Computed values

Sc2Mg2Ag3Zn (#115) by r2SCAN => energy above hull 9 meV/atom, cohesive energy 2.97 eV/atom, states at Fermi level 0.60 per eV per atom, unenhanced Sommerfeld coefficient 11.36 mJ/(mol K²), density 5.90 g/cm³
SrPtSn4 (#63) by r2SCAN => energy above hull 73 meV/atom, cohesive energy 3.89 eV/atom, states at Fermi level 0.43 per eV per atom, unenhanced Sommerfeld coefficient 6.00 mJ/(mol K²), density 8.10 g/cm³, formation energy with spin-orbit coupling -0.456 eV/atom
ScPdZn (#107) by r2SCAN => energy above hull 28 meV/atom, cohesive energy 3.91 eV/atom, states at Fermi level 0.37 per eV per atom, unenhanced Sommerfeld coefficient 2.58 mJ/(mol K²), density 7.25 g/cm³
Y3TeSe2 (#164) by r²SCAN+rVV10 => energy above hull 45 meV/atom, cohesive energy 5.36 eV/atom, states at Fermi level 0.51 per eV per atom, unenhanced Sommerfeld coefficient 7.26 mJ/(mol K²), density 6.03 g/cm³, formation energy with spin-orbit coupling -1.865 eV/atom
Mo5Ge3 (#140) by r2SCAN => energy above hull 47 meV/atom, cohesive energy 5.08 eV/atom, states at Fermi level 0.53 per eV per atom, unenhanced Sommerfeld coefficient 10.00 mJ/(mol K²), density 9.64 g/cm³
Sc8C2N3 (C2/m) by r2SCAN => energy above hull 23 meV/atom, cohesive energy 6.02 eV/atom, states at Fermi level 0.31 per eV per atom, unenhanced Sommerfeld coefficient 9.5 mJ/(mol K²), density 3.61 g/cm³
LaNiGa3 (#107) by r2SCAN => energy above hull 0.0 meV/atom, cohesive energy 4.09 eV/atom, states at Fermi level 0.46 per eV per atom, unenhanced Sommerfeld coefficient 5.45 mJ/(mol K²), density 7.21 g/cm³
NaLuCl4 (#60) by r²SCAN+rVV10 => isochoric heat capacity (50 K) 54.6 J/(mol K), isochoric heat capacity (100 K) 100.2 J/(mol K), isochoric heat capacity (200 K) 133.2 J/(mol K), isochoric heat capacity (298 K) 141.6 J/(mol K), isochoric heat capacity (600 K) 147.6 J/(mol K), isochoric heat capacity (1000 K) 148.8 J/(mol K)
TmNiSb (#216) by r2SCAN => isochoric heat capacity (50 K) 24.3 J/(mol K), isochoric heat capacity (100 K) 52.8 J/(mol K), isochoric heat capacity (200 K) 68.1 J/(mol K), isochoric heat capacity (298 K) 71.7 J/(mol K), isochoric heat capacity (600 K) 74.1 J/(mol K), isochoric heat capacity (1000 K) 74.4 J/(mol K)
RuCoCu (#164) by PBEsol+DMFT => electronic heat capacity coefficient γ 14.508 mJ/(mol K²)
TiV2O6 (Cm) by r²SCAN+U => isochoric heat capacity (50 K) 13.5 J/(mol K), isochoric heat capacity (100 K) 52.2 J/(mol K), isochoric heat capacity (200 K) 122.4 J/(mol K), isochoric heat capacity (298 K) 162.0 J/(mol K), isochoric heat capacity (600 K) 204.3 J/(mol K), isochoric heat capacity (1000 K) 216.9 J/(mol K)
CaLaNi4 (#216) by r2SCAN => energy above hull 12 meV/atom, cohesive energy 4.31 eV/atom, states at Fermi level 0.95 per eV per atom, unenhanced Sommerfeld coefficient 13.50 mJ/(mol K²), density 7.34 g/cm³
Y2Pt3In5 (#36) by r2SCAN => energy above hull 17 meV/atom, cohesive energy 4.59 eV/atom, states at Fermi level 0.49 per eV per atom, unenhanced Sommerfeld coefficient 11.6 mJ/(mol K²), density 10.32 g/cm³, formation energy with spin-orbit coupling -0.846 eV/atom
Sc2TiO5 (#62) by r2SCAN => isochoric heat capacity (50 K) 16.8 J/(mol K), isochoric heat capacity (100 K) 54.4 J/(mol K), isochoric heat capacity (200 K) 116.8 J/(mol K), isochoric heat capacity (298 K) 150.4 J/(mol K), isochoric heat capacity (600 K) 184.0 J/(mol K), isochoric heat capacity (1000 K) 193.6 J/(mol K)
AgInTe2 (#160) by PBEsol => lowest optical phonon at the zone centre (negative if imaginary) 25.59 cm⁻¹, mean linear thermal expansion coefficient at 300 K 5.959 10⁻⁶/K, mean Grüneisen parameter at 300 K 0.618, heat capacity at constant pressure at 300 K 98.28 J/(mol K), entropy at 298.15 K 192.48 J/(mol K) [lab value: AgInTe2 (I-42d): linear thermal expansion coefficient 5.5 10⁻⁶/K]
Ti3InH (#221) by r2SCAN => energy above hull 0.0 meV/atom, cohesive energy 4.09 eV/atom, states at Fermi level 0.86 per eV per atom, unenhanced Sommerfeld coefficient 10.15 mJ/(mol K²), density 5.92 g/cm³
delta-TiN by PBEsol+DMFT => electronic heat capacity coefficient γ 2.264 mJ/(mol K²) [lab value: Sommerfeld coefficient 2.5 mJ/(mol K²) (low-temperature specific heat)]
Co2Si (Pnma), (110) surface, 5.8 Å film by PBEsol+DMFT => electronic heat capacity coefficient γ 31.08 mJ/(mol K²)
BaIn4Ga2 (#65) by r2SCAN => energy above hull 71 meV/atom, cohesive energy 2.77 eV/atom, states at Fermi level 0.41 per eV per atom, unenhanced Sommerfeld coefficient 6.72 mJ/(mol K²), density 6.59 g/cm³
Ru2Rh3Al5 (#123) by PBEsol+DMFT => electronic heat capacity coefficient γ 7.52 mJ/(mol K²)
LaCoGe2 (Cmcm) by r2SCAN => energy above hull 0.0 meV/atom, cohesive energy 4.76 eV/atom, states at Fermi level 0.34 per eV per atom, unenhanced Sommerfeld coefficient 3.16 mJ/(mol K²), density 7.34 g/cm³
YRu4Si6 (#121) by PBEsol+DMFT => electronic heat capacity coefficient γ 17.80 mJ/(mol K²)
AlTi4S8 (#166) by r2SCAN => energy above hull 68 meV/atom, cohesive energy 5.00 eV/atom, states at Fermi level 0.31 per eV per atom, unenhanced Sommerfeld coefficient 9.4 mJ/(mol K²), density 3.30 g/cm³
cubic perovskite SrNbO3, +1.6% isotropic strain within the (111) plane by PBEsol+DMFT => electronic heat capacity coefficient γ 4.325 mJ/(mol K²)
RhPdSb (#129) by r2SCAN => energy above hull 0.0 meV/atom, cohesive energy 4.49 eV/atom, states at Fermi level 0.16 per eV per atom, unenhanced Sommerfeld coefficient 1.14 mJ/(mol K²), density 10.43 g/cm³, formation energy with spin-orbit coupling -0.452 eV/atom
YbTaO4 (#13) by r2SCAN => vibrational entropy (50 K) 9.0 J/(mol K), vibrational entropy (100 K) 32.4 J/(mol K), vibrational entropy (200 K) 80.4 J/(mol K), vibrational entropy (298 K) 121.8 J/(mol K), vibrational entropy (600 K) 211.2 J/(mol K), vibrational entropy (1000 K) 283.8 J/(mol K)
TiPt4Zn2Ga (#123) by r2SCAN => energy above hull 61 meV/atom, cohesive energy 4.88 eV/atom, states at Fermi level 0.32 per eV per atom, unenhanced Sommerfeld coefficient 5.92 mJ/(mol K²), density 14.53 g/cm³, formation energy with spin-orbit coupling -0.698 eV/atom
ZrSiP2 (#6) by r2SCAN => energy above hull 26 meV/atom, cohesive energy 5.13 eV/atom, states at Fermi level 0.013 per eV per atom, unenhanced Sommerfeld coefficient 0.12 mJ/(mol K²), density 4.43 g/cm³
Sc4HfTiIn6 (#139) by PBEsol+DMFT => electronic heat capacity coefficient γ 34.56 mJ/(mol K²)
Au2GeTe3 (#36) by r²SCAN+rVV10 => energy above hull 114 meV/atom, cohesive energy 3.16 eV/atom, states at Fermi level 0.04 per eV per atom, unenhanced Sommerfeld coefficient 0.66 mJ/(mol K²), density 7.86 g/cm³, formation energy with spin-orbit coupling 0.046 eV/atom
Hf3Au2 (#139) by r2SCAN => energy above hull 103 meV/atom, cohesive energy 5.59 eV/atom, states at Fermi level 1.11 per eV per atom, unenhanced Sommerfeld coefficient 13.05 mJ/(mol K²), density 15.43 g/cm³, formation energy with spin-orbit coupling -0.427 eV/atom
La2Pt3GeSi4 (#115) by r2SCAN => energy above hull 20 meV/atom, cohesive energy 5.78 eV/atom, states at Fermi level 0.30 per eV per atom, unenhanced Sommerfeld coefficient 7.2 mJ/(mol K²), density 9.41 g/cm³, formation energy with spin-orbit coupling -1.023 eV/atom